DFT results

HSE06 gives the complex formed by a C atom occupying a N lattice site and a S atom occupying a N lattice site in wurtzite AlN an E_bind for (C_{N}-S_{N})^{2+} from C_{N}^{+} + S_{N}^{+} (energy released on pairing) of -0.06 eV, an E_bind for (C_{N}-S_{N})^{+} from C_{N}^{0} + S_{N}^{+} (energy released on pairing) of 0.25 eV and an E_bind for (C_{N}-S_{N})^{0} from C_{N}^{-} + S_{N}^{+} (energy released on pairing) of 0.58 eV.
r²SCAN gives the complex formed by a Mg atom occupying a Zr lattice site and a Nb atom occupying a Zr lattice site in monoclinic O2Zr in P2_1/c an E_bind for (Mg_{Zr}-Nb_{Zr})^{-} from Mg_{Zr}^{2-} + Nb_{Zr}^{+} (energy released on pairing) of 0.53 eV, an E_bind for (Mg_{Zr}-Nb_{Zr})^{2-} from Mg_{Zr}^{2-} + Nb_{Zr}^{0} (energy released on pairing) of 0.11 eV and an E_bind for (Mg_{Zr}-Nb_{Zr})^{3-} from Mg_{Zr}^{2-} + Nb_{Zr}^{-} (energy released on pairing) of -0.27 eV.
r²SCAN gives B on Mg's site next to Ga on Mg's site in MgO in Fm-3m (remark: B_Mg–Ga_Mg(-3) has rearranged away from the named sites; the host may rearrange around B_Mg–Ga_Mg(-3); some electrons of B_Mg–Ga_Mg(-3) may be the host's own; some electrons of B_Mg(-2) may be the host's own) an E_bind for (B_{Mg}-Ga_{Mg})^{3-} from B_{Mg}^{2-} + Ga_{Mg}^{-} (energy released on pairing) of 1.60 eV.
HSE06 predicts that the complex formed by a Ca atom occupying a Hf lattice site and a F atom occupying an O lattice site in monoclinic HfO2 in P2_1/c has an E_bind for (Ca_{Hf}-F_{O})^{-} from Ca_{Hf}^{2-} + F_{O}^{+} (energy released on pairing) of 1.02 eV.
HSE06 predicts that the complex formed by a substitutional S dopant and a substitutional Zn dopant in c-Si has an E_bind for (S_{Si}-Zn_{Si})^{+} from S_{Si}^{2+} + Zn_{Si}^{-} (energy released on pairing) of 2.05 eV and an E_bind for (S_{Si}-Zn_{Si})^{0} from S_{Si}^{+} + Zn_{Si}^{-} (energy released on pairing) of 2.55 eV.
HSE06 gives Zn on Ga's site next to a vacancy of Ga in zinc-blende GaP in F-43m (remark: Zn_Ga–v_Ga(0) can rearrange into a lower defect; the host may rearrange around Zn_Ga–v_Ga(0); Zn_Ga–v_Ga can rearrange into a lower defect; v_Ga can rearrange into a lower defect) an E_bind for (Zn_{Ga}-V_{Ga})^{0} from Zn_{Ga}^{-} + V_{Ga}^{0} + h⁺ (energy released on pairing) of 0.78 eV.
r²SCAN predicts that the complex formed by an Y atom occupying an Al lattice site and an O-site vacancy in α-Al2O3 in R-3c has an E_bind for (Y_{Al}-V_{O})^{2+} from Y_{Al}^{0} + V_{O}^{2+} (energy released on pairing) of 1.03 eV, an E_bind for (Y_{Al}-V_{O})^{+} from Y_{Al}^{0} + V_{O}^{+} (energy released on pairing) of 1.18 eV, an E_bind for (Y_{Al}-V_{O})^{0} from Y_{Al}^{0} + V_{O}^{0} (energy released on pairing) of 0.90 eV, an E_bind for (Y_{Al}-V_{O})^{-} from Y_{Al}^{0} + V_{O}^{-} (energy released on pairing) of 1.90 eV and an E_bind for (Y_{Al}-V_{O})^{2-} from Y_{Al}^{0} + V_{O}^{2-} (energy released on pairing) of 2.00 eV.
HSE06 predicts that the complex formed by a Si atom occupying a Sb lattice site and a Si atom occupying a Sb lattice site in zincblende GaSb in F-43m has an E_bind for Fermi energy at the valence band edge (energy released on pairing) of -0.25 eV, an E_bind for Fermi energy at mid-gap (energy released on pairing) of -0.25 eV, an E_bind for Fermi energy at the conduction band edge (energy released on pairing) of -0.25 eV and an E_bind for neutral defects (energy released on pairing) of -0.25 eV.
PBE0 gives the complex formed by an Al atom occupying a Hf lattice site and a Ti atom occupying a Hf lattice site in hafnium zirconium oxide (HfZrO4) in Pc (long-range-ordered alloy) (remark: Al_Hf–Ti_Hf can rearrange into a lower defect) an E_bind for (Al_{Hf}-Ti_{Hf})^{0} from Al_{Hf}^{0} + Ti_{Hf}^{0} (energy released on pairing) of 0.22 eV, an E_bind for (Al_{Hf}-Ti_{Hf})^{-} from Al_{Hf}^{-} + Ti_{Hf}^{0} (energy released on pairing) of 0.20 eV, an E_bind for (Al_{Hf}-Ti_{Hf})^{2-} from Al_{Hf}^{-} + Ti_{Hf}^{-} (energy released on pairing) of -0.03 eV and an E_bind for (Al_{Hf}-Ti_{Hf})^{3-} from Al_{Hf}^{-} + Ti_{Hf}^{2-} (energy released on pairing) of -0.15 eV.
PBE0 gives the complex formed by an In-site vacancy and F in an interstitial position in bixbyite In2O3 (remark: v_In–F_i(-2) can rearrange into a lower defect; the host may rearrange around v_In–F_i(-2); v_In–F_i can rearrange into a lower defect; F_i can rearrange into a lower defect) an E_bind for (V_{In}-F_{i})^{2-} from V_{In}^{-} + F_{i}^{-} (energy released on pairing) of 0.46 eV.
HSE06 gives Br on Te's site next to a vacancy of Cd in zinc-blende CdTe in F-43m an E_bind for (Br_{Te}-V_{Cd})^{+} from Br_{Te}^{+} + V_{Cd}^{0} (energy released on pairing) of 0.54 eV and an E_bind for (Br_{Te}-V_{Cd})^{-} from Br_{Te}^{+} + V_{Cd}^{2-} (energy released on pairing) of 1.00 eV.
PBE0 gives the complex formed by a Be atom occupying a Ga lattice site and a Mg atom occupying a Ga lattice site in β-Ga2O3 in C2/m (remark: the host may rearrange around Be_Ga–Mg_Ga(+1)) an E_bind for (Be_{Ga}-Mg_{Ga})^{+} from Be_{Ga}^{+} + Mg_{Ga}^{0} (energy released on pairing) of 0.73 eV.
r²SCAN predicts that the complex formed by a Hf atom occupying an Y lattice site and a Zr atom occupying an Y lattice site in cubic O3Y2 in Ia-3 has an E_bind for (Hf_{Y}-Zr_{Y})^{2+} from Hf_{Y}^{+} + Zr_{Y}^{+} (energy released on pairing) of -0.30 eV, an E_bind for (Hf_{Y}-Zr_{Y})^{+} from Hf_{Y}^{+} + Zr_{Y}^{0} (energy released on pairing) of 0.01 eV and an E_bind for (Hf_{Y}-Zr_{Y})^{0} from Hf_{Y}^{0} + Zr_{Y}^{0} (energy released on pairing) of 0.16 eV.
PBE0 gives the complex formed by a Mg atom occupying a Zn lattice site and H in an interstitial position in monoclinic indium gallium zinc oxide (InGaZnO4) in P2/m (long-range-ordered alloy) an E_bind for (Mg_{Zn}-H_{i})^{+} from Mg_{Zn}^{0} + H_{i}^{+} (energy released on pairing) of 0.01 eV.
HSE06 gives the complex formed by a F atom occupying a N lattice site and an In atom occupying a Ga lattice site in wurtzite GaN in P6_3mc an E_bind for (F_{N}-In_{Ga})^{2+} from F_{N}^{2+} + In_{Ga}^{0} (energy released on pairing) of 0.10 eV and an E_bind for (F_{N}-In_{Ga})^{0} from F_{N}^{0} + In_{Ga}^{0} (energy released on pairing) of 0.76 eV.
HSE06 predicts that a vacancy of Hf next to a vacancy of O in HfSiO4 in I41/amd (remark: the host may rearrange around v_Hf–v_O(+3); v_Hf–v_O(+3) may not be converged; the host may rearrange around v_Hf(+2)) has an E_bind for Fermi energy at the valence band edge (energy released on pairing) of 0.66 eV.
HSE06 gives the complex formed by a Ge atom occupying a Si lattice site and a Si antisite on the N site in beta-N4Si3 (remark: Ge_Si–Si_N can rearrange into a lower defect) an E_bind for (Ge_{Si}-Si_{N})^{3+} from Ge_{Si}^{0} + Si_{N}^{2+} + h⁺ (energy released on pairing) of 3.03 eV, an E_bind for (Ge_{Si}-Si_{N})^{2+} from Ge_{Si}^{0} + Si_{N}^{2+} (energy released on pairing) of 1.93 eV and an E_bind for (Ge_{Si}-Si_{N})^{-} from Ge_{Si}^{0} + Si_{N}^{-} (energy released on pairing) of 2.42 eV.
HSE06 gives the complex formed by a S atom occupying a C lattice site and a C interstitial in 4H-CSi in P6_3mc (remark: S_C–C_i(0) has rearranged away from the named sites) an E_bind for Fermi energy at mid-gap (energy released on pairing) of 0.72 eV and an E_bind for neutral defects (energy released on pairing) of 2.92 eV.
r²SCAN predicts that the complex formed by a F atom occupying an O lattice site and H in an interstitial position in cassiterite (O2Sn) has an E_bind for (F_{O}-H_{i})^{2+} from F_{O}^{+} + H_{i}^{+} (energy released on pairing) of -0.33 eV.
r²SCAN gives the complex formed by a Mg atom occupying a Si lattice site and F in an interstitial position in low quartz (O2Si) (remark: Mg_Si–F_i can rearrange into a lower defect; F_i can rearrange into a lower defect) an E_bind for (Mg_{Si}-F_{i})^{2-} from Mg_{Si}^{-} + F_{i}^{-} (energy released on pairing) of 0.11 eV.
r²SCAN gives C on P's site next to S on P's site in zinc-blende InP in F-43m an E_bind for (C_{P}-S_{P})^{0} from C_{P}^{-} + S_{P}^{+} (energy released on pairing) of 0.30 eV.
r²SCAN predicts that the complex formed by a N atom occupying an O lattice site and an O-site vacancy in rhombohedral AlLaO3 in R-3c has an E_bind for (N_{O}-V_{O})^{3+} from N_{O}^{+} + V_{O}^{2+} (energy released on pairing) of 0.00 eV, an E_bind for (N_{O}-V_{O})^{2+} from N_{O}^{0} + V_{O}^{2+} (energy released on pairing) of 0.39 eV, an E_bind for (N_{O}-V_{O})^{+} from N_{O}^{-} + V_{O}^{2+} (energy released on pairing) of 0.58 eV, an E_bind for (N_{O}-V_{O})^{0} from N_{O}^{-} + V_{O}^{+} (energy released on pairing) of 0.36 eV and an E_bind for (N_{O}-V_{O})^{-} from N_{O}^{-} + V_{O}^{0} (energy released on pairing) of 0.18 eV.
HSE06 gives the complex formed by a N atom occupying an O lattice site and H in an interstitial position in rutile GeO2 in P4_2/mnm (remark: N_O–H_i(+6) can rearrange into a lower defect; N_O–H_i(+6) may not be converged; the host may rearrange around N_O–H_i(+6); N_O(+5) can rearrange into a lower defect; N_O(+5) may not be converged; the host may rearrange around N_O(+5)) an E_bind for Fermi energy at the valence band edge (energy released on pairing) of -1.11 eV.
HSE06 gives the complex formed by a P atom occupying a Ge lattice site and F in an interstitial position in zincblende GeSi in F-43m (long-range-ordered alloy) (remark: F_i(+1) can rearrange into a lower defect; F_i can rearrange into a lower defect) an E_bind for Fermi energy at the valence band edge (energy released on pairing) of -0.13 eV.
HSE06 predicts that the complex formed by a substitutional Ge dopant and a substitutional Si dopant in cubic diamond (C) has an E_bind for (Ge_{C}-Si_{C})^{+} from Ge_{C}^{0} + Si_{C}^{0} + h⁺ (energy released on pairing) of -2.29 eV and an E_bind for (Ge_{C}-Si_{C})^{0} from Ge_{C}^{0} + Si_{C}^{0} (energy released on pairing) of -2.77 eV.